Simulation summary

We ran HSE06 on rhombohedral CuSbTe2 (copper antimony ditelluride) (R3m) and found that its E_f is -0.11 eV atom⁻¹.

We ran r²SCAN on tetragonal HgCdSiTe4 (P-421m) and found that its E_f is -0.26 eV atom⁻¹.